compound; symmetry; system; observed; method; remark; result
C2/m TaSb2(10-1) on Cmce Ba5Sb4(001); -; -; -; r2SCAN+rVV10; -; "minimum interfacial distance 3.16 angstrom; dipole potential step across the interface 2.44 eV"
AlCaF5; P212121; -; -; r2SCAN; -; "ΔE_hull 28 meV per atom; atomisation energy per atom 5.44 eV/atom; density ρ 3.27 g/cm3"
(010)-oriented SnCdPb3Te5 surface; Cm; film thickness 6.7 Å; -; HSE06; -; surface ionization potential (IP) 4.86 eV
Ge20Sb5Te27S48 glass; -; -; -; r2SCAN+rVV10; "a learned potential made the glass; this method failed its lab check; its conductivities tend to be low"; κAF at 600 K 0.144 W/m·K
RuAl(110) on a CdF2(110) substrate; -; -; -; r2SCAN+rVV10; -; interface distance d_int 1.38 angstrom
anti-Ruddlesden–Popper Ba4As2O; I4/mmm; -; -; r2SCAN+rVV10; -; "in-plane (ab) electron effective mass 0.22 m_e; electron effective mass along c 0.84 m_e"
Bi2MnInO6; P1; -; -; r2SCAN+U; -; net magnetic moment μ 0.40 μ_B/atom
(101)-oriented VO surface; Pmmn; terminated by VO over VO; -; r2SCAN+U; -; local magnetic moment of the topmost V atoms 2.20 μB
Pt2Eu5; C2/c; -; -; r2SCAN; -; "size of the spin moment per europium atom with spin-orbit interaction included 6.81 μB; total spin moment (SOC included) 36.22 μB per formula unit"
Ag3PS4; Pmn21; v_S, 4b position, fractional coordinates 0.22, 0.66, 0.57; -; r2SCAN with HSE06 band edges; further charges may be stable; "transition level ε(2+/+) measured from the VBM 0.39 eV; transition level ε(2+/+) measured down from the CBM 1.85 eV; transition level ε(+/0) measured from the VBM 0.42 eV; transition level ε(+/0) measured down from the CBM 1.82 eV"
BiNaS2; R-3m; -; -; r2SCAN+rVV10; -; enthalpy of formation -0.90 eV/atom
Sn2Ti3O10; Cmm2; neutral v_Sn, Wyck. 2b, frac. coords. 0 0.5 0.49, Sn-rich environment; -; r2SCAN; -; "defect formation energy (no ionic relaxation) 12.77 eV; change in total magnetic moment 2 μB"
Hg2AsO4F; C2/c; v_O, on the 8f position with (x, y, z) = (0.14, 0.3, 0.36); -; r2SCAN with HSE06 band edges; further charges may be stable; "transition level ε(2+/0) measured from the VBM 1.35 eV; transition level ε(2+/0) measured down from the CBM 0.85 eV"
Cu2La2CaO6; I4/mmm; -; -; r2SCAN; -; "electric field gradient (EFG) Vzz at calcium nuclei -1.26 ×10²¹ V/m²; η of the EFG at Ca 0.00; Ca quadrupolar coupling magnitude 1.24 MHz; highest nuclear quadrupole resonance frequency of calcium 0.267 MHz; electric field gradient (EFG) Vzz at lanthanum nuclei -17.9 ×10²¹ V/m²; η of the EFG at La 0.00"
SnIn; P4/mmm; pressure: 3 GPa; SnIn (phase not stated) at ambient pressure: band gap 0 eV (a metal, no gap); rMS-RPBEl; -; calculated electronic band gap 0.00 eV
Ba2InKBr6; R3; -; -; BLYP; -; harmonic average of the effective mass of holes over crystal directions 6.088 m_e
ThBiLaO2; I4mm; -; -; HSE06; -; calculated electronic band gap 0.90 eV
NaLi2MoO4; P-42c; -; -; PBEsol+DMFT; -; "largest local d moment surviving at long times in the paramagnet 0.813 μB; maximum instantaneous local moment of a d shell 1.635 μB"
GaOF; P21/c; -; -; r2SCAN; -; "mean Bader charge on gallium atoms 2.08 e; mean Bader charge on oxygen atoms -1.31 e; mean Bader charge on fluorine atoms -0.77 e"
Yb(SeO3)Cl; Pnma; at 300 K; -; r2SCAN; -; "frequency at 50% cumulative lattice thermal conductivity 44 1/cm; frequency at 90% cumulative lattice thermal conductivity 144 1/cm"
P; Pm-3m; -; -; r2SCAN+D3(BJ); -; density of states N(E) averaged over approximately EF ± 0.4 eV 0.345 states/eV per atom
ScB12(100)/ScNi2(100); -; -; -; r2SCAN+rVV10; -; "work per unit area to separate the interface into two free surfaces 4.22 J/m^2; minimum interfacial distance 1.94 angstrom; ΔΦ (ScB12 relative to ScNi2) 1.89 eV"
SnIn3Mg2; Fmmm; -; -; r2SCAN; -; "unscreened plasma frequency 6.48 eV; Fermi velocity vF (rms) 10.5 ×10⁵ m/s; product of resistivity and mean free path 13.2 ×10⁻¹⁶ Ω m²; minimum plasma frequency 5.47 eV; maximum plasma energy ħω_p 7.53 eV; ρλ product along the best axis 10.3 ×10⁻¹⁶ Ω m²"
MnNiSe2; P-3m1; -; -; r2SCAN; -; net magnetic moment μ 0.75 μ_B/atom